{"compound": "rhombohedral YRbO₂", "space_group": "No. 166", "method": "r2SCAN+rVV10", "magnetic moment per atom [μ_B/atom]": 0.00}